Crystal  Symmetry  Method  Result
tetragonal BiF5  I4/m, #87  r2SCAN+rVV10  unit-cell volume 168.8 Å³; number of atoms in the cell 12
hexagonal Pb3HfSiSe7  P6_3, #173  DFT-r2SCAN  unit-cell volume (24 atoms) 667.9 Å³; volume per atom 27.83 Å³
monoclinic AgAu3Sc2In2O8  C2/m, #12  DFT-r2SCAN  unit-cell volume (32 atoms) 457.3 Å³
cubic SrCdYTaO6  F-43m, #216  DFT-PBEsol  unit-cell volume 550.3 Å³; number of formula units Z 4; volume per atom 13.76 Å³
rhombohedral ordered PbS0.5Se0.5  R-3m, #166  optB88-vdW  unit-cell volume (hexagonal axes, 12 atoms) 345.6 Å³
rhombohedral ordered SnS0.5Se0.5  R-3m, #166  DFT-r2SCAN  unit-cell volume (hexagonal axes, 12 atoms) 310.4 Å³
rhombohedral GeSb2S4  R3m, #160  DFT (LDA)  unit-cell volume (hexagonal axes) 459.8 Å³; number of atoms in the cell 21
Ga2NP  P3m1  DFT-PBE  unit-cell volume 64.56 Å³; number of formula units Z 1